Calculations on LaMg2O6Ta (space group R-3) with MACE-MPA-0 (machine-learned potential) yield a cell volume V (hexagonal axes, 30 atoms) of 395.4 Å³.